Computed values

At the r2SCAN level, Ca2In2O5 (Pnma) shows an energy of the self-trapped hole level above the valence band maximum of 0.80 eV and a self-trapping energy of the hole polaron of 0.11 eV.
At the r2SCAN level, In3 O5 Rb1 (Pnma) shows an energy of the self-trapped hole level above the valence band maximum of 1.88 eV, a self-trapping energy of the hole polaron of 0.71 eV and an energy level above the VBM of a hole self-trapped on O of 1.88 eV.